DFT results

Compound; Symmetry; Theory; net spin moment [μB/atom]
O4TaV; I41md, tetragonal; r²SCAN+U; 0.33
AlFeIr2; P4/mmm, tetragonal; r2SCAN; 1.11